Formula, Symmetry, Method, Remark, net magnetic moment μ [μB/atom]
Cs3RbO2, Pm, DFT (r2SCAN), -, 0.0
NaY(CN2)2, R-3m, DFT (PBEsol), -, 0.0
MgHg(SCN)4, P-1, DFT (r2SCAN), -, 0.0
Ti2O3F, P4/mmm, DFT (r2SCAN), -, 0.0
Li3MgSn4, Im-3m, DFT (r2SCAN), -, 0.0
V4SeS8I4, P4/nmm, r²SCAN+rVV10, -, 0.0
CuAl2Cl8, P2_1/c, DFT (r2SCAN), the magnetic order is undecided, 0.1
FeVMoO7, R3, DFT (r2SCAN), -, 0.0
Ta3CoB6, Amm2, DFT (PBE), -, 0.0
Ba4LaSbTe4, I4/mmm, r²SCAN+rVV10, -, 0.0
Ca3TlAs, Cmcm, DFT (r2SCAN), -, 0.0
Hg3Te2Br2, I213, HSE06+D3, -, 0.0
CsAu2Zn2, I4/mmm, r²SCAN+rVV10, -, 0.0
Zr5Sn3N, P63/mcm, DFT (r2SCAN), -, 0.0
PbSe, Cmcm, rev-vdW-DF2, -, 0.0
Sr(SCN)2, C2/m, r²SCAN+rVV10, -, 0.0